compound  symmetry  theory  result
ScNbInC  P-3m1  PBEsol  cell volume 133.0 Å³; number of formula units Z 2; volume per atom 16.63 Å³
ZrSSe  P3m1  PBE+D3(BJ)  cell volume (Z = 1) 69.29 Å³
CaPtSn2Si  I4mm  PBEsol  cell volume 222.6 Å³; number of formula units Z 2; volume per atom 22.26 Å³
Ti4CdC2P  P-6m2  OFR2  cell volume 109.1 Å³; number of formula units Z 1
LiCa2Pd3  R-3m  PBEsol  cell volume (hexagonal axes) 326.7 Å³; number of formula units Z 3
Ba5Sr3Ir2  Ibam  r2SCAN  cell volume 1989 Å³; number of atoms in the cell 40; volume per atom 49.72 Å³
WVSe3Te  P3m1  r2SCAN+D3(BJ)  cell volume 259.3 Å³; number of formula units Z 2
NiPd3In8  Pm-3m  SCAN+rVV10  cell volume (Z = 1) 248.8 Å³
Li2MgSn  P63/mmc  r2SCAN  cell volume 175.3 Å³; number of formula units Z 2
Y6IrSe12  R-3  PBEsol  cell volume (hexagonal axes) 1434 Å³; number of formula units Z 3
Zn2SeTe  R3m  PET-OMat-S+D3(BJ) (machine-learned potential)  cell volume (hexagonal axes) 305.1 Å³; number of formula units Z 3; volume per atom 25.42 Å³
Y2Pt2In  Immm  PBEsol  cell volume 213.7 Å³; number of atoms in the cell 10